According to r²SCAN, Co3 Fe1 Ni8 (P-31m, trigonal) has a unit cell volume of 127.9 Å³ and a number of formula units Z of 1. According to r²SCAN, ScTcSi (P-62m) has a unit-cell volume of 142.2 Å³, a number of atoms in the cell of 9 and a volume per atom of 15.80 Å³. According to CHGNet 0.3.0 (machine-learned potential), thortveitite-type Mg2As2O7 has a unit cell volume (22 atoms) of 271.1 Å³ and a volume per atom of 12.32 Å³. At the SG4 level, LaSi2TaO8 (I-4m2) shows a cell volume V (24 atoms) of 281.6 Å³ and a volume per atom of 11.73 Å³.